Simulation summary

According to PBEsol, hexagonal close-packed Y has a unit cell volume (2 atoms) of 62.63 Å³.

According to HSE06, RuAsS (P2₁, monoclinic) has a conventional cell volume (Z = 4) of 191.0 Å³.

According to PBEsol, Ba₂Ag₄InSn₃ (P4̄m2, tetragonal) has a unit cell volume (10 atoms) of 257.6 Å³ and a volume per atom of 25.76 Å³.

At the PET-OMat-S (machine-learned potential) level, MoCrIr₆ (P4/mmm, tetragonal) shows a cell volume V (8 atoms) of 114.7 Å³ and a volume per atom of 14.34 Å³.

At the r2SCAN level, Sc₂NiPtPd₂ZnCd (I2₁2₁2₁, orthorhombic) shows a volume of the unit cell (32 atoms) of 509.4 Å³.

At the r²SCAN+U+rVV10 level, Ga₂TiF₆ (C2/m, monoclinic) shows a cell volume (Z = 2) of 271.3 Å³.

At the r2SCAN level, Ti2MoPd3Ge3 (Amm2) shows a unit cell volume (18 atoms) of 277.3 Å³ and a volume per atom of 15.41 Å³.

At the r2SCAN level, CuAl₃Se (R3̄m, rhombohedral) shows a unit cell volume (hexagonal axes, Z = 6) of 583.5 Å³.

According to HSE06, Ta₂NbGa₂ (P4/mbm, tetragonal) has a unit cell volume (10 atoms) of 165.3 Å³ and a volume per atom of 16.53 Å³.

According to r²SCAN+U, KVCl₃ (Pnma, orthorhombic) has a cell volume V (20 atoms) of 506.6 Å³.

According to SevenNet-l3i5+D3(BJ) (machine-learned potential), Ta₃O₇F (Cmmm, orthorhombic) has a conventional cell volume of 269.9 Å³ and a number of formula units Z of 2.

According to SOGGA, TaVGe₂Si₂ (C2/m, monoclinic) has a unit cell volume of 170.5 Å³, a number of atoms in the cell of 12 and a volume per atom of 14.21 Å³.

According to r2SCAN, CoNi₂Pt (P4/mmm, tetragonal) has a unit cell volume of 48.04 Å³ and a number of formula units Z of 1.

At the r2SCAN level, Sr₂BC₂N₂(CN) (P1, triclinic) shows a unit-cell volume (Z = 1) of 156.5 Å³.

According to HSE06, SrHN (Cmcm, orthorhombic) has a volume of the conventional unit cell of 180.5 Å³, a number of formula units Z of 4 and a volume per atom of 15.04 Å³.

According to vdW-DF2, Zr₂Nb₃C₂N₃ (R3m, rhombohedral) has a unit-cell volume (hexagonal axes, 30 atoms) of 372.7 Å³.

According to r2SCAN, Y4N2S3 (C2/m) has a cell volume V (18 atoms) of 382.3 Å³ and a volume per atom of 21.24 Å³.

At the AM05 level, Cs3RbOCl2 (Immm) shows a volume of the conventional unit cell of 520.1 Å³, a number of formula units Z of 2 and a volume per atom of 37.15 Å³.

According to r2SCAN, Rh4Ga3Sn (I4/mmm) has a volume of the conventional unit cell of 230.6 Å³ and a number of formula units Z of 2.

According to r2SCAN, RbScMo2O8 (P-3m1) has a unit cell volume of 220.9 Å³ and a number of formula units Z of 1.

At the r2SCAN level, Tb₆RhCd₅ (Immm, orthorhombic) shows a volume of the conventional unit cell of 597.1 Å³ and a number of atoms in the cell of 24.

According to r2SCAN, ZnCl2 (Pna21) has a volume of the conventional unit cell of 302.9 Å³ and a number of atoms in the cell of 12.

At the r2SCAN level, Ca3Ga3As4 (C2/m) shows a cell volume V (Z = 4) of 1005 Å³.

At the HSE06+D3 level, LiTlHPO₃ (C2, monoclinic) shows a unit cell volume of 376.0 Å³ and a number of atoms in the cell of 28.